compound	symmetry	theory	hole Fröhlich coupling constant α	binding energy of the large hole polaron [meV]	⟨ħω_LO⟩ [meV]	high-frequency dielectric constant ε∞ used in the polaron model	static dielectric constant used in the polaron calculation
SnSeS	P2₁/m, #11	r²SCAN	1.31	40.0	30	7.07	13.6